DFT results

Formula & Space group & Functional & Result \\
\hline
orthorhombic GdTiO3 & Pnma, orthorhombic & r2SCAN+U & unit cell volume (Z = 4) 237.2 Å³; volume per atom 11.86 Å³ \\
monoclinic Rb2AcYSe4 & P2/m, monoclinic & SevenNet-l3i5 (machine-learned potential) & conventional cell volume (8 atoms) 274.2 Å³ \\
monoclinic IrSiSe & P21/c, monoclinic & GAM & volume of the conventional unit cell 214.9 Å³; number of formula units Z 4; volume per atom 17.91 Å³ \\
monoclinic Ti3Nb2Ru5 & P2/m, monoclinic & DFT-PBEsol & volume of the unit cell 146.4 Å³; number of atoms in the cell 10 \\
orthorhombic GeSiO4 & Pmmm, orthorhombic & DFT-PBEsol & unit-cell volume (12 atoms) 103.8 Å³; volume per atom 8.646 Å³ \\
orthorhombic CdZnBr2I2 & Pmm2, orthorhombic & PBE+D3(BJ)+SOC & unit-cell volume 203.7 Å³; number of atoms in the cell 6; volume per atom 33.94 Å³ \\
triclinic LiAg2VO4 & P-1, triclinic & DFT-r2SCAN & cell volume (16 atoms) 215.7 Å³ \\
TaNbP2 & Pmm2 & DFT-PBEsol & unit-cell volume 62.25 Å³; number of formula units Z 1 \\
tetragonal In3As2Sb & I-4m2, tetragonal & PET-MAD-S 1.6 (machine-learned potential) & unit cell volume (Z = 2) 365.9 Å³ \\
Li4SrS2Br2 & P4/mmm & PBE+D3(BJ) & unit cell volume 204.0 Å³; number of formula units Z 1 \\
trigonal Zr2RuN3 & P-3m1, trigonal & WC & unit cell volume 66.16 Å³; number of formula units Z 1 \\
tetragonal Ca2CuGa3Al4 & P-4m2, tetragonal & WC & cell volume V (10 atoms) 192.3 Å³ \\